First-principles data

At the r2SCAN meta-GGA level, LaGeH (space group Cmcm) shows a mass per unit volume of 6.34 g/cm3, a formation energy with respect to competing phases of -104 meV atom⁻¹, an atomization energy per atom of 4.28 eV atom⁻¹ and a density of states at the Fermi level of 0.16 per eV per atom. According to r2SCAN meta-GGA, V₂LiO₄ (space group Cm) has a formation energy per atom of -2.56 eV atom⁻¹. According to r2SCAN, from the optical spectrum, ZnPtSi (space group Pnma) has a plasma frequency ω_p of the free electrons of 5.00 eV. According to r2SCAN meta-GGA, OsCr₂KO₆ (space group C222₁) has a mass per unit volume of 4.88 g/cm3, a formation energy with respect to competing phases of 38 meV atom⁻¹ and an atomization energy per atom of 5.22 eV atom⁻¹. At the HSE (33% exact exchange) defect energies in mass action level, GaAs (dopant: Zn, doping density: 10^19.2/cm³, growth: 800 °C at anion share 0.94) shows a log₁₀ of the hole density in cm⁻³ of 19.16, a log10 dopant solubility [cm^-3] of 19.60 and a chemical potential excess over saturation of -0.167 eV. At the r2SCAN+rVV10 level, Pb₂TeSe (space group R-3m) shows a formation energy per atom of -0.57 eV atom⁻¹. According to rev-vdW-DF2, a free-standing 2D crystal of black arsenic (1 layer) has a cleavage energy of 0.51 J/m^2. According to MEAM (force field), Li (space group Fm-3m) has a structural energy difference ΔE relative to the bcc phase of -0.29 meV atom⁻¹. According to r2SCAN meta-GGA, NbInO₃ (space group R3) has a mass per unit volume of 5.66 g/cm3, a formation energy with respect to competing phases of 57 meV atom⁻¹ and an atomization energy per atom of 5.77 eV atom⁻¹. At the r2SCAN+rVV10 level, Bi₄PbHg₃Na₂ (space group P4/mmm) shows a formation energy per atom of -0.05 eV atom⁻¹. According to DFT (PBE), Nb3Ru5 (space group Cmmm) has a mass per unit volume of 10.55 g/cm3, a formation energy with respect to competing phases of -60 meV atom⁻¹, an atomization energy per atom of 7.06 eV atom⁻¹ and a density of states at the Fermi level of 0.65 per eV per atom. At the DFT (PBEsol) level, shandite-type Sn₂Rh₃S₂ shows a phonon contribution to the basal-plane electrical resistivity at room temperature of 180.3 μΩ cm and a phonon-limited electrical resistivity ρ_c at room temperature of 124.1 μΩ cm. At the DFT (PBEsol) level, Ni₂NH (space group P-4m2) (at 4 GPa) (remark: doubtful) shows a N(E) within ~0.2 eV of E_F of 0.228 states/eV per atom. According to r2SCAN meta-GGA, α-zirconium (space group P6₃/mmc) (-1.2% uniaxial strain along [11-20]) (remark: doubtful) has a Fermi velocity averaged over the Fermi surface of 3.397 10⁵ m/s. At the PBE+D3(BJ) level, a free-standing 2D crystal of MoTiS₄ (space group Cm) (1 layer) shows a cleavage energy of 0.57 J/m^2. In the lab, CdCu2SiS4 (Pmn21) shows a band gap of 2.45 eV (orthorhombic) and a density of 4.258 g/cm³ (wurtz-stannite, 300 K, X-ray). According to HSE06 hybrid DFT, wurtzite-stannite CdCu₂SiS₄ has a calculated E_g (direct) of 2.33 eV, a mass per unit volume of 4.22 g/cm3 and a formation energy with respect to competing phases of -31 meV atom⁻¹.